DFT results

MoV12W in P-1, No. 2 by PBEsol+DMFT => γel 64.51 mJ/(mol K²)
AlI4Na in Pnma, No. 62 by r2SCAN+rVV10 => heat capacity at 50 K and constant volume 88.8 J/(mol K), heat capacity at 100 K and constant volume 117.0 J/(mol K), heat capacity at 200 K and constant volume 136.8 J/(mol K), heat capacity at 298 K and constant volume 143.4 J/(mol K), heat capacity at 600 K and constant volume 148.2 J/(mol K), heat capacity at 1000 K and constant volume 148.8 J/(mol K)